Q: What does r2SCAN and r2SCAN+rVV10 give for (H3O)In(HPO3)2 (space group P63mc)?
A: The max. electronic part of the linear EO coefficient r is 0.24 pm/V.